{"formula": "CuMgScTe₃", "sg": "P2₁/m, No. 11", "xc": "r2SCAN+rVV10", "quadrupole coupling size (Mg) [MHz]": 2.43, "highest NQR line (Mg) [MHz]": 0.654, "field gradient Vzz (Sc) [×10²¹ V/m²]": 0.59, "field gradient's asymmetry (Sc)": 0.53, "quadrupole coupling size (Sc) [MHz]": 3.13, "highest NQR line (Sc) [MHz]": 0.650}
{"formula": "CsRbHgCl₄", "sg": "P2₁/m, No. 11", "xc": "r2SCAN+rVV10", "quadrupole coupling size (Rb) [MHz]": 12.0, "highest NQR line (Rb) [MHz]": 6.38}
{"formula": "Rb₂BiInTe₄", "sg": "I4̄2m, No. 121", "xc": "r2SCAN+rVV10", "quadrupole coupling size (Bi) [MHz]": 4.73, "highest NQR line (Bi) [MHz]": 0.789, "field gradient Vzz (In) [×10²¹ V/m²]": -2.31, "field gradient's asymmetry (In)": 0.00, "quadrupole coupling size (In) [MHz]": 43.2, "highest NQR line (In) [MHz]": 7.20}
{"formula": "MgPt₅As", "sg": "P4/mmm, No. 123", "xc": "DFT-r2SCAN", "quadrupole coupling size (As) [MHz]": 30.9, "highest NQR line (As) [MHz]": 15.5}
{"formula": "Rb3ScSb2", "sg": "Ibam", "xc": "r2SCAN+rVV10", "quadrupole coupling size (Sb) [MHz]": 76.8, "highest NQR line (Sb) [MHz]": 22.6}
{"formula": "C₁₇H₁₇ClIN₃O", "sg": "Cc, No. 9", "xc": "r2SCAN+rVV10", "quadrupole coupling size (I) [MHz]": 35.4, "highest NQR line (I) [MHz]": 10.1, "field gradient Vzz (Cl) [×10²¹ V/m²]": 35.1, "field gradient's asymmetry (Cl)": 0.15, "quadrupole coupling size (Cl) [MHz]": 69.3, "highest NQR line (Cl) [MHz]": 34.8}
{"formula": "Ca₃Cu₂O₄Cl₂", "sg": "I4/mmm, No. 139", "xc": "r2SCAN+U", "quadrupole coupling size (O) [MHz]": 6.13, "highest NQR line (O) [MHz]": 1.81, "field gradient Vzz (Cl) [×10²¹ V/m²]": -0.40, "field gradient's asymmetry (Cl)": 0.00, "quadrupole coupling size (Cl) [MHz]": 0.795, "highest NQR line (Cl) [MHz]": 0.398}
{"formula": "CuMg₂Cl₆", "sg": "C2/m, No. 12", "xc": "r2SCAN+U+rVV10", "quadrupole coupling size (Mg) [MHz]": 3.59, "highest NQR line (Mg) [MHz]": 1.05}
{"formula": "Ba7Ti(BO3)6", "sg": "R-3", "xc": "DFT-r2SCAN", "quadrupole coupling size (B) [MHz]": 2.51, "highest NQR line (B) [MHz]": 1.28}
{"formula": "Ba₂CaPt₂", "sg": "Immm, No. 71", "xc": "DFT-r2SCAN", "quadrupole coupling size (Ca) [MHz]": 6.15, "highest NQR line (Ca) [MHz]": 1.31}
{"formula": "Nb(AsF₆)F₄", "sg": "P1̄, No. 2", "xc": "r2SCAN+rVV10", "quadrupole coupling size (As) [MHz]": 49.2, "highest NQR line (As) [MHz]": 26.4}
{"formula": "Ba₄SrInAl₅", "sg": "P6̄m2, No. 187", "xc": "DFT-r2SCAN", "quadrupole coupling size (In) [MHz]": 60.8, "highest NQR line (In) [MHz]": 10.1}
{"formula": "Sr₂Pt₄Bi₃Sb", "sg": "P4̄m2, No. 115", "xc": "r2SCAN+rVV10", "quadrupole coupling size (Sb) [MHz]": 131, "highest NQR line (Sb) [MHz]": 39.3}
{"formula": "MnNi2AgN", "sg": "P4/mmm", "xc": "DFT-r2SCAN", "quadrupole coupling size (Ni) [MHz]": 12.9, "highest NQR line (Ni) [MHz]": 7.38, "field gradient Vzz (Ag) [×10²¹ V/m²]": -3.54, "field gradient's asymmetry (Ag)": 0.00, "field gradient Vzz (N) [×10²¹ V/m²]": -2.29, "field gradient's asymmetry (N)": 0.00}
{"formula": "Li₂MgH₄", "sg": "Pbam, No. 55", "xc": "DFT-r2SCAN", "quadrupole coupling size (Mg) [MHz]": 3.61, "highest NQR line (Mg) [MHz]": 1.06}
{"formula": "BiSb₃", "sg": "R3̄m, No. 166", "xc": "r2SCAN+rVV10", "quadrupole coupling size (Sb) [MHz]": 106, "highest NQR line (Sb) [MHz]": 29.9}